DFT results

formula; symmetry; theory; result
CuSeO4; #15; r2SCAN+U; "average atomic basin volume of copper from Bader analysis 12.2 Å^3; average atomic basin volume of selenium from Bader analysis 7.8 Å^3; average atomic basin volume of oxygen from Bader analysis 16.0 Å^3"
Cd3Mn2Te5; #119; r2SCAN+rVV10; "average atomic basin volume of cadmium from Bader analysis 24.3 Å^3; average atomic basin volume of manganese from Bader analysis 17.4 Å^3; average atomic basin volume of tellurium from Bader analysis 44.5 Å^3"
Rb3IO5; #63; r2SCAN; "average atomic basin volume of rubidium from Bader analysis 25.8 Å^3; average atomic basin volume of iodine from Bader analysis 10.8 Å^3; average atomic basin volume of oxygen from Bader analysis 17.3 Å^3"
Ti10C9; #15; r2SCAN; "average atomic basin volume of titanium from Bader analysis 8.7 Å^3; average atomic basin volume of carbon from Bader analysis 12.9 Å^3"
Ca3Pt2Ga3; #63; r2SCAN; "average atomic basin volume of calcium from Bader analysis 14.4 Å^3; average atomic basin volume of platinum from Bader analysis 30.1 Å^3; average atomic basin volume of gallium from Bader analysis 23.3 Å^3"
Co5Ga4Al; #123; r2SCAN; "average atomic basin volume of cobalt from Bader analysis 13.0 Å^3; average atomic basin volume of gallium from Bader analysis 11.4 Å^3; average atomic basin volume of aluminum from Bader analysis 5.1 Å^3"
La2Ni3; Cmce; r2SCAN; "average atomic basin volume of lanthanum from Bader analysis 22.1 Å^3; average atomic basin volume of nickel from Bader analysis 16.9 Å^3"
Ti4ZnAl3; #123; r2SCAN; "average atomic basin volume of titanium from Bader analysis 12.8 Å^3; average atomic basin volume of zinc from Bader analysis 18.6 Å^3; average atomic basin volume of aluminum from Bader analysis 19.3 Å^3"
Sr3Cu; P63/mcm; r2SCAN+rVV10; "average atomic basin volume of strontium from Bader analysis 40.5 Å^3; average atomic basin volume of copper from Bader analysis 53.4 Å^3"
ZnPt(CN)6; #225; r2SCAN; "average atomic basin volume of zinc from Bader analysis 8.8 Å^3; average atomic basin volume of platinum from Bader analysis 14.4 Å^3; average atomic basin volume of carbon from Bader analysis 11.0 Å^3; average atomic basin volume of nitrogen from Bader analysis 20.2 Å^3"
Zr3Te2S4; #156; r2SCAN+rVV10; "average atomic basin volume of zirconium from Bader analysis 13.2 Å^3; average atomic basin volume of tellurium from Bader analysis 36.7 Å^3; average atomic basin volume of sulfur from Bader analysis 29.1 Å^3"
AgHgSeCl; #55; r2SCAN+rVV10; "average atomic basin volume of silver from Bader analysis 22.3 Å^3; average atomic basin volume of mercury from Bader analysis 24.6 Å^3; average atomic basin volume of selenium from Bader analysis 26.3 Å^3; average atomic basin volume of chlorine from Bader analysis 29.3 Å^3"
Au2Zn2Sn; #127; r2SCAN; "average atomic basin volume of gold from Bader analysis 21.8 Å^3; average atomic basin volume of zinc from Bader analysis 12.8 Å^3; average atomic basin volume of tin from Bader analysis 21.2 Å^3"
Ba2ScSb2; #72; r2SCAN+rVV10; "average atomic basin volume of barium from Bader analysis 32.3 Å^3; average atomic basin volume of scandium from Bader analysis 14.2 Å^3; average atomic basin volume of antimony from Bader analysis 56.0 Å^3"
CoNi14Ru; #38; r2SCAN; "average atomic basin volume of cobalt from Bader analysis 10.2 Å^3; average atomic basin volume of nickel from Bader analysis 10.6 Å^3; average atomic basin volume of ruthenium from Bader analysis 13.8 Å^3"
BaMgIrSi; P4/nmm; r2SCAN; "average atomic basin volume of barium from Bader analysis 31.6 Å^3; average atomic basin volume of magnesium from Bader analysis 36.3 Å^3; average atomic basin volume of iridium from Bader analysis 22.9 Å^3; average atomic basin volume of silicon from Bader analysis 19.0 Å^3"
CoNiZnAl; #216; r2SCAN; "average atomic basin volume of cobalt from Bader analysis 14.6 Å^3; average atomic basin volume of nickel from Bader analysis 14.8 Å^3; average atomic basin volume of zinc from Bader analysis 11.2 Å^3; average atomic basin volume of aluminum from Bader analysis 6.0 Å^3"
LaSc2Pd4Zn; #166; r2SCAN; "average atomic basin volume of lanthanum from Bader analysis 23.6 Å^3; average atomic basin volume of scandium from Bader analysis 11.1 Å^3; average atomic basin volume of palladium from Bader analysis 24.4 Å^3; average atomic basin volume of zinc from Bader analysis 13.0 Å^3"
Sr2Rh2Zn; #71; r2SCAN; "average atomic basin volume of strontium from Bader analysis 19.3 Å^3; average atomic basin volume of rhodium from Bader analysis 27.0 Å^3; average atomic basin volume of zinc from Bader analysis 19.4 Å^3"
TiPdCu; #107; r2SCAN; "average atomic basin volume of titanium from Bader analysis 9.8 Å^3; average atomic basin volume of palladium from Bader analysis 18.7 Å^3; average atomic basin volume of copper from Bader analysis 14.2 Å^3"
LiGeTaO5; #14; r2SCAN; "average atomic basin volume of lithium from Bader analysis 3.3 Å^3; average atomic basin volume of germanium from Bader analysis 7.9 Å^3; average atomic basin volume of tantalum from Bader analysis 8.9 Å^3; average atomic basin volume of oxygen from Bader analysis 16.0 Å^3"
Ag2Cu2O3; #141; r2SCAN; "average atomic basin volume of silver from Bader analysis 19.1 Å^3; average atomic basin volume of copper from Bader analysis 10.4 Å^3; average atomic basin volume of oxygen from Bader analysis 11.1 Å^3"
Ca2MnCu3As4; #115; r2SCAN; "average atomic basin volume of calcium from Bader analysis 13.9 Å^3; average atomic basin volume of manganese from Bader analysis 13.9 Å^3; average atomic basin volume of copper from Bader analysis 14.6 Å^3; average atomic basin volume of arsenic from Bader analysis 24.0 Å^3"
Zr2SbP; P63/mmc; r2SCAN; "average atomic basin volume of zirconium from Bader analysis 14.7 Å^3; average atomic basin volume of antimony from Bader analysis 31.7 Å^3; average atomic basin volume of phosphorus from Bader analysis 24.1 Å^3"
Ag2AuGa; P4/mmm; r2SCAN; "average atomic basin volume of silver from Bader analysis 16.5 Å^3; average atomic basin volume of gold from Bader analysis 20.5 Å^3; average atomic basin volume of gallium from Bader analysis 14.5 Å^3"
K3Bi5(PO4)6; #15; r2SCAN; "average atomic basin volume of potassium from Bader analysis 19.5 Å^3; average atomic basin volume of bismuth from Bader analysis 17.1 Å^3; average atomic basin volume of phosphorus from Bader analysis 2.9 Å^3; average atomic basin volume of oxygen from Bader analysis 15.2 Å^3"
Ba3ScP3; #14; r2SCAN+rVV10; "average atomic basin volume of barium from Bader analysis 30.1 Å^3; average atomic basin volume of scandium from Bader analysis 12.0 Å^3; average atomic basin volume of phosphorus from Bader analysis 42.2 Å^3"
Y2Co2IrB6; #65; r2SCAN; "average atomic basin volume of yttrium from Bader analysis 12.6 Å^3; average atomic basin volume of cobalt from Bader analysis 10.9 Å^3; average atomic basin volume of iridium from Bader analysis 17.9 Å^3; average atomic basin volume of boron from Bader analysis 9.0 Å^3"
ZnVO(PO4); #15; r2SCAN+U; "average atomic basin volume of zinc from Bader analysis 10.8 Å^3; average atomic basin volume of vanadium from Bader analysis 8.0 Å^3; average atomic basin volume of phosphorus from Bader analysis 2.9 Å^3; average atomic basin volume of oxygen from Bader analysis 14.0 Å^3"
RbCaScBr6; #163; r2SCAN+rVV10; "average atomic basin volume of rubidium from Bader analysis 29.5 Å^3; average atomic basin volume of calcium from Bader analysis 13.7 Å^3; average atomic basin volume of scandium from Bader analysis 10.4 Å^3; average atomic basin volume of bromine from Bader analysis 42.7 Å^3"
Ca3HfZr2As6; #12; r2SCAN; "average atomic basin volume of calcium from Bader analysis 13.6 Å^3; average atomic basin volume of hafnium from Bader analysis 14.4 Å^3; average atomic basin volume of zirconium from Bader analysis 14.4 Å^3; average atomic basin volume of arsenic from Bader analysis 31.9 Å^3"
Ga3Al11; #71; r2SCAN; "average atomic basin volume of gallium from Bader analysis 21.2 Å^3; average atomic basin volume of aluminum from Bader analysis 16.7 Å^3"